Calculated properties

Task: estimate the r²SCAN result for PtCu₆Ag (space group P4/mmm, No. 123).
Answer: first-neighbor distance r(Cu–Cu) 2.59 Å, Pt–Cu nearest-neighbor distance 2.59 Å and Cu–Ag nearest-neighbor distance 2.63 Å

Q: What does r²SCAN give for Ti₂V₃C₄ (space group C2/m, No. 12)?
A: The V–C nearest-neighbor distance is 1.97 Å and the Ti–C nearest-neighbor distance is 2.05 Å.

Q: What does r2SCAN+rVV10 give for Ba₄As₃ (space group I4̄3d, No. 220)?
A: The Ba–As nearest-neighbor distance is 3.30 Å.

Q: What does r²SCAN give for Sc₂Cr₃Si₄ (space group P2₁/c, No. 14)?
A: The Cr–Si nearest-neighbor distance is 2.38 Å and the Sc–Si nearest-neighbor distance is 2.66 Å.

Task: estimate the r²SCAN result for Sc6MnRu5 (space group Immm).
Answer: Sc–Ru nearest-neighbor distance 2.74 Å and Sc–Mn nearest-neighbor distance 2.84 Å

Q: What does r²SCAN give for La₂CuSnS₅ (space group Cmc2₁, No. 36)?
A: The Cu–S nearest-neighbor distance is 2.28 Å, the Sn–S nearest-neighbor distance is 2.61 Å and the La–S nearest-neighbor distance is 2.89 Å.

Q: What does r2SCAN+U give for Ca₃Cr₃(PO₄)₄ (space group P1̄, No. 2)?
A: The P–O nearest-neighbor distance is 1.51 Å, the Cr–O nearest-neighbor distance is 1.99 Å and the Ca–O nearest-neighbor distance is 2.30 Å.

Task: estimate the r2SCAN+rVV10 result for MgSn₂Se₄ (space group C2, No. 5).
Answer: Sn–Se nearest-neighbor distance 2.52 Å and Mg–Se nearest-neighbor distance 2.56 Å

Q: What does r2SCAN+U give for FrPuF₆ (space group R3̄, No. 148)?
A: The Pu–F nearest-neighbor distance is 2.06 Å and the Fr–F nearest-neighbor distance is 3.17 Å.

Q: What does r²SCAN give for Dy₂ReC₂ (space group Pnma, No. 62)?
A: The Re–C nearest-neighbor distance is 1.91 Å and the Dy–C nearest-neighbor distance is 2.49 Å.

Task: estimate the r²SCAN result for SrSn(AsO₄)₂ (space group C2/m, No. 12).
Answer: As–O nearest-neighbor distance 1.65 Å, Sn–O nearest-neighbor distance 2.01 Å and Sr–O nearest-neighbor distance 2.56 Å

Task: estimate the r²SCAN result for Ba₂GaAl₄Si₃ (space group P4̄m2, No. 115).
Answer: Al–Si nearest-neighbor distance 2.63 Å, Ga–Al nearest-neighbor distance 2.64 Å and Ba–Ga nearest-neighbor distance 3.40 Å

Task: estimate the r²SCAN result for Ca₂NiRh₃ (space group R3̄m, No. 166).
Answer: Ni–Rh nearest-neighbor distance 2.58 Å and Ca–Rh nearest-neighbor distance 3.01 Å

Task: estimate the r2SCAN+U result for FeV₃O₈ (space group P1̄, No. 2).
Answer: V–O nearest-neighbor distance 1.66 Å and Fe–O nearest-neighbor distance 1.93 Å

Q: What does r²SCAN give for Rb₂B₁₀O₁₄(OH)₄·H₂O (space group P1̄, No. 2)?
A: The H–O nearest-neighbor distance is 0.97 Å, the B–O nearest-neighbor distance is 1.34 Å and the Rb–O nearest-neighbor distance is 2.76 Å.

Task: estimate the r2SCAN+rVV10 result for Ba₅Bi₂AsO (space group Cmc2₁, No. 36).
Answer: Ba–O nearest-neighbor distance 2.40 Å, Ba–As nearest-neighbor distance 3.17 Å and Ba–Bi nearest-neighbor distance 3.53 Å

Q: What does r2SCAN+rVV10 give for Rb₃Dy₃HfS₈ (space group R3̄m, No. 166)?
A: The Hf–S nearest-neighbor distance is 2.58 Å, the Dy–S nearest-neighbor distance is 2.72 Å and the Rb–S nearest-neighbor distance is 3.29 Å.

Task: estimate the r2SCAN+rVV10 result for Ba₈Bi₅At (space group I4̄, No. 82).
Answer: Ba–Bi nearest-neighbor distance 3.48 Å and Ba–At nearest-neighbor distance 3.70 Å

Q: What does r²SCAN give for HfMoCr (space group Imma, No. 74)?
A: The first-neighbor distance r(Cr–Cr) is 2.58 Å, the first-neighbor distance r(Mo–Mo) is 2.59 Å and the Hf–Mo nearest-neighbor distance is 3.04 Å.

Q: What does r²SCAN give for La₅Co₂Cu (space group I4/mcm, No. 140)?
A: The first-neighbor distance r(Co–Co) is 2.89 Å, the La–Co nearest-neighbor distance is 2.94 Å and the La–Cu nearest-neighbor distance is 3.33 Å.

Task: estimate the r²SCAN result for VMoCr₁₄ (space group Cmmm, No. 65).
Answer: first-neighbor distance r(Cr–Cr) 2.55 Å, Mo–Cr nearest-neighbor distance 2.58 Å and V–Cr nearest-neighbor distance 2.58 Å

Task: estimate the r2SCAN+rVV10 result for Sb₃SeCl₇ (space group Cm, No. 8).
Answer: Sb–Cl nearest-neighbor distance 2.40 Å and Sb–Se nearest-neighbor distance 2.64 Å

Q: What does r2SCAN+rVV10 give for CeGdO₂Br₂ (space group P4mm, No. 99)?
A: The Gd–O nearest-neighbor distance is 2.28 Å, the Ce–O nearest-neighbor distance is 2.34 Å, the Ce–Br nearest-neighbor distance is 3.21 Å and the Gd–Br nearest-neighbor distance is 3.22 Å.

Task: estimate the r²SCAN result for Re₂O₃(PO₄)₂ (space group Pnma, No. 62).
Answer: P–O nearest-neighbor distance 1.52 Å and Re–O nearest-neighbor distance 1.67 Å

Q: What does r²SCAN give for Ho₂BiO₂ (space group I4/mmm, No. 139)?
A: The Ho–O nearest-neighbor distance is 2.21 Å and the Ho–Bi nearest-neighbor distance is 3.53 Å.

Task: estimate the r2SCAN+U result for LiWP₂O₇ (space group P2₁, No. 4).
Answer: P–O nearest-neighbor distance 1.51 Å, Li–O nearest-neighbor distance 1.97 Å and W–O nearest-neighbor distance 2.10 Å

Q: What does r2SCAN+U give for Sr₂FeNbO₆ (space group Fm3̄m, No. 225)?
A: The Nb–O nearest-neighbor distance is 1.98 Å, the Fe–O nearest-neighbor distance is 2.00 Å and the Sr–O nearest-neighbor distance is 2.81 Å.

Q: What does r2SCAN+rVV10 give for Y7Te2 (space group Pnma)?
A: The Y–Te nearest-neighbor distance is 3.08 Å and the first-neighbor distance r(Y–Y) is 3.35 Å.

Task: estimate the r2SCAN+rVV10 result for C₇H₇NO₅ (space group P2₁/c, No. 14).
Answer: H–O nearest-neighbor distance 1.01 Å, C–H nearest-neighbor distance 1.08 Å, C–O nearest-neighbor distance 1.21 Å and C–N nearest-neighbor distance 1.37 Å

Task: estimate the r2SCAN+rVV10 result for PbIn₂Br₆ (space group R3, No. 146).
Answer: In–Br nearest-neighbor distance 2.65 Å and Pb–Br nearest-neighbor distance 2.99 Å

Q: What does r²SCAN give for Li3CePu2Se6 (space group C2/m)?
A: The Li–Se nearest-neighbor distance is 2.85 Å, the Pu–Se nearest-neighbor distance is 2.92 Å and the Ce–Se nearest-neighbor distance is 2.96 Å.

Task: estimate the r²SCAN result for La₄CAs (space group C2/c, No. 15).
Answer: La–C nearest-neighbor distance 2.54 Å and La–As nearest-neighbor distance 3.05 Å